DFT results

r2SCAN+rVV10 gives C₄H₄BrCuO₄PS (space group P2₁/c) a cell volume (Z = 4) of 786.6 Å³.
HSEsol+SOC gives Ag₂AlCuSc₄ (space group R3̄m) a cell volume (hexagonal axes) of 451.4 Å³ and a number of formula units Z of 3.
DFT (PBEsol) gives AlAu₂BiO₄ (space group P3̄m1) a unit-cell volume (Z = 1) of 109.6 Å³.
DFT (r2SCAN) predicts that RhSc₄Zr (space group P4/mmm) has a unit cell volume (6 atoms) of 131.1 Å³.